DFT results

We ran HSE06 on TiW in Pm-3m, no. 221 (remark: doubtful: it includes the strain energy of another functional's geometry) and found that its ΔHf is 0.2 eV per atom. When CaCu5 in P6/mmm, no. 191 is calculated with r²SCAN, the ΔHf is -0.1 eV per atom. When Tl2Sn2Te3 in R-3m, no. 166 is calculated with r2SCAN+rVV10, the ΔHf is -0.3 eV per atom. We ran r2SCAN+rVV10 on InSb3O6 in R-3 and found that its ΔHf is -1.4 eV per atom. When ordered BaTe0.25Se0.75 in I4/mmm, no. 139 is calculated with r2SCAN+rVV10, the ΔHf is -2.3 eV per atom. When MgPt6Al in P4/mmm, no. 123 is calculated with PBEsol, the ΔHf is -0.6 eV per atom. When Ti3Ta3C4 in P3m1 is calculated with optPBE-vdW, the ΔHf is -0.6 eV per atom. When Zr2TiN4 in Pnma, no. 62 is calculated with HSEsol, the ΔHf is -1.7 eV per atom. When Au4Ge in P4/nbm is calculated with r²SCAN, the ΔHf is 0.1 eV per atom. When PtCuAu3 in C2/c, no. 15 is calculated with r²SCAN, the ΔHf is 0.0 eV per atom. We ran r2SCAN+D3 on PdCrO2 in R-3m and found that its ΔHf is -1.7 eV per atom. We ran r2SCAN+rVV10 on In3Sn4Te8 in C2/m, no. 12 and found that its ΔHf is -0.3 eV per atom.